Simulation summary

Crystal, Space group, Functional, E_above_hull [meV/atom], E_coh [eV atom⁻¹], Density of states at the Fermi energy [per eV per atom], Bare linear specific-heat coefficient γb [mJ/(mol K²)], Mass density [g/cm3]
Ag₂GaCl₆, C2/c, r²SCAN+rVV10, 0.0, 2.90, 0.35, 7.47, 3.86